First-principles data

We ran PBEsol on ClO3Rb (R3m) (keeping the RbO3Br lattice) and found that its single-crystal elastic constant C33 is 16.70 GPa, its single-crystal elastic constant C44 is 9.88 GPa, its polycrystalline Poisson's ratio ν (Hill average) is 0.254, its polycrystalline P-wave velocity is 2.909 km/s, its polycrystalline shear wave velocity is 1.670 km/s and its θD from elastic constants is 212.1 K. Measurements on BaO3Si (P212121) find a formation enthalpy of -3.3655 eV/atom (298 K). We ran PBE0 on BaO3Si (P21) and found that its enthalpy of formation is -3.10 eV per atom. When Sr2MnSbO6 (C2/m) is calculated with r2SCAN+U, the density is 5.93 g/cm3 and the E_hull (compound itself excluded from the hull) is 6 meV/atom. When B2FeRe2 (Immm) is calculated with r2SCAN, the volume per atom is 10.0 Å^3/atom. When WSb2O7 (Pc) is calculated with HSE06, the computed minimum vertical gap between the valence and conduction bands is 2.63 eV. When As2Au3KRb2 (R-3m) is calculated with r2SCAN+rVV10, the computed energy band gap is 1.37 eV. When ordered InP0.5As0.5 (P-4m2) (+2% uniaxial strain parallel to [100]) is calculated with PBE, the volume per atom is 28.1 Å^3/atom. When IrLi2Si (F-43m) is calculated with PBEsol, the density is 8.10 g/cm3 and the N(EF) is 0.32 per eV per atom. We ran LDA on As2CLi2 (I4/mmm) and found that its enthalpy of formation is 0.29 eV per atom. When La2Si4Zr3 (P21/c) is calculated with r2SCAN, the magnetic moment per atom is 0.06 μ_B/atom. When KO5SbTi (Cc) is calculated with r2SCAN, the density is 4.17 g/cm3 and the atomisation energy per atom is 5.00 eV per atom. When Br4PoZn3 (P1) is calculated with HSE06, the computed minimum vertical gap between the valence and conduction bands is 3.16 eV. When RbAg2SbS4 (I-42m) is calculated with r2SCAN, the enthalpy of formation is -0.49 eV per atom. We ran PBEsol on rock-salt LaSe ((001)-plane biaxial strain: +1%) and found that its lowest optical-branch frequency at the BZ center (negative for an imaginary mode) is 177.7 1/cm. When HoPd2Ge2 (I4/mmm) is calculated with r2SCAN (remark: 4f moments left out), the magnetic moment per atom is 0.00 μ_B/atom. When AlSb (F-43m) is measured, the band gap is 1.62 eV (zincblende). We ran GW (G0W0@PBE) on AlSb (F-43m) and found that its computed energy band gap is 1.70 eV.